Calculated properties

We ran r²SCAN on Ag₃BiCd₂O₆ [C2/m, #12] (temperature: 300 K) and found that its κ_lat (a axis) is 3.4 W/(m·K), its κL along b is 3.7 W/(m·K) and its lattice thermal conductivity along the c axis is 8.1 W/(m·K). We ran r²SCAN on Hf4GaN2 [Cmcm] and found that its ħω_p (intraband, unscreened) is 3.48 eV, its lowest of the three principal unscreened plasma energies is 2.43 eV, its lowest plasmon energy is 17.69 eV, its solar absorptance αs (opaque) is 47 %, its daylight transmittance of a 10 nm film is 29 % and its spectral width of the indefinite-permittivity range is 0.00 eV.